Calculated properties

With HSE06, we obtain for a configurationally random alloy of Hf0.1Ti0.9S3 (space group P21/m, monoclinic) a calculated band gap with spin-orbit coupling of 1.15 eV, a calculated least direct gap of 1.18 eV and a calculated gap bowing of 0.23 eV.